First-principles data

With r2SCAN, we obtain for a dilute Al solute in FeNi3 [I4/mmm] (remark: it replaces Fe; with a chemical potential of -0.24 eV for the replaced atom) an enthalpy of solution from the pure element of -1.18 eV.
With r2SCAN, we obtain for a dilute Pd solute in eta2-CuAl [C2/m] (remark: it replaces Cu; with a chemical potential of -0.32 eV for the replaced atom) an enthalpy of solution from the pure element of -1.58 eV.